[HSE06] Cd5ZnSSe5 [R3], -0.5% biaxial strain in the (0001) plane: lowest optical phonon at the zone centre (negative if imaginary) = 39.33 cm⁻¹
[r²SCAN+rVV10 with HSE06 band edges] F-43m AlSb(100) on F-43m ZnTe(100), fit 2: valence offset (film less substrate) = 0.07 eV
[r²SCAN+rVV10] WN(0001) on top of InF3(01-12) (remark: this method failed a lab check: work of separation): work of separation = 2.39 J/m²
[r²SCAN+rVV10] Sc2Cl3 [C2/m]: electron effective mass = 2.90 electron masses
[r2SCAN] HfRhIrAl [I-4m2]: reflectance (450 nm) = 41 %, reflectance (550 nm) = 46 %, reflectance (633 nm) = 56 %, reflectance (650 nm) = 58 %
[PBEsol] V5B2As [I4/mcm], (001) facet: surface energy = 2.59 J/m²
[r2SCAN] Sr4(BO3)2(O2) [P-1]: elastic constant (C24) = -10.5 GPa, elastic constant (C25) = 6.1 GPa, elastic constant (C26) = -8.1 GPa, elastic constant (C34) = -11.0 GPa, elastic constant (C35) = 10.0 GPa, elastic constant (C36) = -13.0 GPa
[r2SCAN] Ca2Co2Ga3 [C2/m]: mean Bader charge (Ca) = 1.32 e, mean Bader charge (Co) = -0.69 e, mean Bader charge (Ga) = -0.42 e
[r2SCAN] ScAu4Zn3 [P4/mmm]: colour CIELAB (L*) = 84, colour CIELAB (a*) = -2, colour CIELAB (b*) = 5, colour CIELAB (C*) = 5
[TM] In7NAs6 [R3m], neutral In vacancy (site 2 of 7), 42-atom cell, chemical potentials of the pure elements (remark: doubtful: it includes the strain energy of another functional's geometry): formation energy = 2.09 eV
[HSE06@PBE] AlSe, sheet: electron affinity = 2.94 eV
[HSE06] NiB [I41/amd], (110) surface, 5.2 Å film: density of states within about 0.2 eV of the Fermi level = 0.218 states/eV per atom
[r2SCAN] Cu2MnSnTe2S2 [C2]: electrons per atom (filled shells, Sn 5p) = 2.1, electrons per atom (filled shells, Te 5s) = 1.8, band centre from the valence band top (filled shells, Te 5s) = -11.59 eV, electrons per atom (filled shells, Te 5p) = 4.6, band centre from the valence band top (filled shells, Te 5p) = -3.03 eV, electrons per atom (filled shells, S 3p) = 4.8
[HSE06] CdZn3S4 [P-43m], Cr on Zn's site: transition level above valence band (+1/0) = 0.84 eV, transition level below conduction band (+1/0) = 2.10 eV, transition level above valence band (0/-1) = 2.72 eV, transition level below conduction band (0/-1) = 0.22 eV
[r²SCAN+rVV10] AgScSe2(10-12) on top of CsCuO(110): work of separation = 0.266 J/m², shortest distance across = 3.51 Å, interface dipole = 2.40 eV
[r²SCAN+rVV10] C7H9Cl4Hg2NO [P-1]: bulk modulus = 16 GPa
[r2SCAN] Sr3Ga2 [C2/c]: plasma frequency = 2.15 eV, rms Fermi velocity = 2.96 ×10⁵ m/s, resistivity times mean free path = 34.5 ×10⁻¹⁶ Ω m², lowest plasma frequency = 2.01 eV, highest plasma frequency = 2.27 eV, resistivity times mean free path along best axis = 32.0 ×10⁻¹⁶ Ω m²
[r2SCAN] ZrTaB4 [P6/mmm]: permittivity at 633 nm (ε1) = -6.5, permittivity at 633 nm (ε2) = 16
[r²SCAN shifted to the HSE06 gap] Er2O2Se [P-3m1]: refractive index at long wavelengths = 2.24, electronic permittivity = 5.01, refractive index at 589 nm = 2.31, birefringence at long wavelengths = 0.036, birefringence at 589 nm = 0.036, Abbe number = 25
[MACE-MPA-0 (machine-learned potential)] B5P2As2Sb [R3m]: lowest optical phonon at the zone centre (negative if imaginary) = 66.57 cm⁻¹
[HSE06 + spin-orbit coupling] HfCuGe [I4/mmm]: undoped Seebeck coefficient (300 K) = -2 μV/K, undoped Seebeck coefficient (600 K) = -3 μV/K, undoped Seebeck coefficient (900 K) = -3 μV/K
[r²SCAN+rVV10] Sr2NiIrGe2 [Ibam]: elastic constant (C11) = 124 GPa, elastic constant (C12) = 21.7 GPa, elastic constant (C13) = 17.7 GPa, elastic constant (C22) = 25.1 GPa, elastic constant (C23) = 19.8 GPa, elastic constant (C33) = 117 GPa
[r2SCAN] InBP2 [R3m], (11-20) surface, 7.3 Å film: mean distance to the nearest neighbour = 2.152 Å, distance between the film's outermost nuclei = 6.976 Å, shortest distance between two atoms = 1.903 Å
[r2SCAN] Ba3Ag2Zn [Pnma]: field gradient Vzz (Zn) = 2.55 ×10²¹ V/m², field gradient's asymmetry (Zn) = 0.32, quadrupole coupling size (Zn) = 7.51 MHz, highest NQR line (Zn) = 2.21 MHz
[r2SCAN] Na2HPO3 [P21/c], 300 K: cubic forces at classical thermal displacements percent of harmonic = 16
[r2SCAN] Y2NbPd9 [P4/mmm]: field gradient Vzz (Y) = 0.40 ×10²¹ V/m², field gradient's asymmetry (Y) = 0.00, field gradient Vzz (Nb) = -2.36 ×10²¹ V/m², field gradient's asymmetry (Nb) = 0.00, quadrupole coupling size (Nb) = 18.3 MHz, highest NQR line (Nb) = 3.04 MHz
[r²SCAN+rVV10] Ag5Si2Te7 [C2]: nearest neighbours (Si–Te) = 2.51 Å, nearest neighbours (Ag–Te) = 2.73 Å
[r²SCAN+rVV10] BaNd2ZnO5 [I4/mcm]: formation energy = -3.11 eV per atom
[r²SCAN+SOC] Sc2Te3 [C2/m], (010) facet, 6.1 Å thin film (remark: doubtful: it includes the strain energy of another functional's geometry): surface energy = 0.42 J/m²
[r²SCAN and r²SCAN+rVV10] BSeF [R3m]: refractive indices for light polarised (across c) = 2.320, refractive indices for light polarised (along c) = 1.604
[r2SCAN] Pt2NbGe [Pmma]: states at Fermi level with spin-orbit coupling = 0.57 per eV per atom
[r²SCAN+rVV10] P42/mnm IrO2(100) on Pm-3m SrTiO3(110) (remark: this method failed a lab check: work of separation): work of separation = 2.39 J/m²